Simulation summary

Within r²SCAN+U, U2O9P2 in Cmce is found to have a mean on-site interatomic force constant (IFC) for U of 344 N/m, a mean on-site interatomic force constant (IFC) for P of 986 N/m and a mean on-site interatomic force constant (IFC) for O of 301 N/m.
Within r²SCAN+U, perovskite CrScO3 is found to have an average Sc Bader charge of 2.10 e, an average Cr Bader charge of 1.86 e and an average O Bader charge of -1.32 e.